Calculated properties

| formula | symmetry | method | result |
|---|---|---|---|
| GaReGe | I4mm, no. 107 | r2SCAN meta-GGA | magnitude of the Ga quadrupole coupling constant 18.6 MHz; highest nuclear quadrupole resonance frequency of gallium 9.31 MHz; V_zz(Ge) -0.94 ×10²¹ V/m²; EFG asymmetry parameter η at the Ge site 0.00; magnitude of the Ge quadrupole coupling constant 4.47 MHz; highest nuclear quadrupole resonance frequency of germanium 0.745 MHz |
| Mn3CrV2 | P4/mmm, no. 123 | r2SCAN meta-GGA | magnitude of the Cr quadrupole coupling constant 6.65 MHz; highest nuclear quadrupole resonance frequency of chromium 3.32 MHz |
| CoCaBaF6 | P-31c, no. 163 | r²SCAN+U | magnitude of the Ca quadrupole coupling constant 2.27 MHz; highest nuclear quadrupole resonance frequency of calcium 0.485 MHz; V_zz(Co) 9.65 ×10²¹ V/m²; EFG asymmetry parameter η at the Co site 0.00; magnitude of the Co quadrupole coupling constant 98.0 MHz; highest nuclear quadrupole resonance frequency of cobalt 21.0 MHz |
| Ga3MnCa2 | Cmcm, no. 63 | r2SCAN meta-GGA | magnitude of the Mn quadrupole coupling constant 7.44 MHz; highest nuclear quadrupole resonance frequency of manganese 2.16 MHz |
| Cr3WHf2 | R-3m, no. 166 | r2SCAN meta-GGA | magnitude of the Cr quadrupole coupling constant 8.15 MHz; highest nuclear quadrupole resonance frequency of chromium 4.08 MHz |
| Fe4Sr2Ba2O11 | Cmmm, no. 65 | r²SCAN+U | magnitude of the Sr quadrupole coupling constant 21.1 MHz; highest nuclear quadrupole resonance frequency of strontium 3.50 MHz |
| RuIn2K2O6 | C2/m, no. 12 | r2SCAN meta-GGA | magnitude of the In quadrupole coupling constant 155 MHz; highest nuclear quadrupole resonance frequency of indium 25.8 MHz; V_zz(Ru) 15.4 ×10²¹ V/m²; EFG asymmetry parameter η at the Ru site 0.19; magnitude of the Ru quadrupole coupling constant 172 MHz; highest nuclear quadrupole resonance frequency of ruthenium 51.2 MHz |
| MgTl4Cl6 | R-3c, no. 167 | r²SCAN+rVV10 | magnitude of the Cl quadrupole coupling constant 5.14 MHz; highest nuclear quadrupole resonance frequency of chlorine 2.71 MHz |
| RbNaOs2O8 | C2/m | r2SCAN meta-GGA | magnitude of the Na quadrupole coupling constant 0.616 MHz; highest nuclear quadrupole resonance frequency of sodium 0.324 MHz |
| MnCa2H6 | Fm-3m, no. 225 | r2SCAN meta-GGA | magnitude of the Mn quadrupole coupling constant 92.1 MHz; highest nuclear quadrupole resonance frequency of manganese 27.6 MHz; V_zz(H) 0.72 ×10²¹ V/m²; EFG asymmetry parameter η at the H site 0.00; magnitude of the H quadrupole coupling constant 0.050 MHz; highest nuclear quadrupole resonance frequency of hydrogen 0.037 MHz |
| SnSrLiN | I4mm, no. 107 | r2SCAN meta-GGA | magnitude of the N quadrupole coupling constant 2.38 MHz; highest nuclear quadrupole resonance frequency of nitrogen 1.79 MHz |
| PdHfAs | I4/mmm, no. 139 | r2SCAN meta-GGA | magnitude of the As quadrupole coupling constant 44.8 MHz; highest nuclear quadrupole resonance frequency of arsenic 22.4 MHz |
| AlIn2Mg6 | C2/c, no. 15 | r2SCAN meta-GGA | magnitude of the Al quadrupole coupling constant 2.38 MHz; highest nuclear quadrupole resonance frequency of aluminum 0.693 MHz |
| ZnIr4La2As3 | P-4m2, no. 115 | r2SCAN meta-GGA | magnitude of the Zn quadrupole coupling constant 0.435 MHz |
| Mo2Hf2C3 | C2/m, no. 12 | r2SCAN meta-GGA | magnitude of the Mo quadrupole coupling constant 5.82 MHz; highest nuclear quadrupole resonance frequency of molybdenum 1.74 MHz |
| GaZn2PdLa | Imm2, no. 44 | r2SCAN meta-GGA | magnitude of the Pd quadrupole coupling constant 174 MHz; highest nuclear quadrupole resonance frequency of palladium 50.9 MHz; V_zz(Ga) 1.07 ×10²¹ V/m²; EFG asymmetry parameter η at the Ga site 0.32; magnitude of the Ga quadrupole coupling constant 4.41 MHz; highest nuclear quadrupole resonance frequency of gallium 2.24 MHz |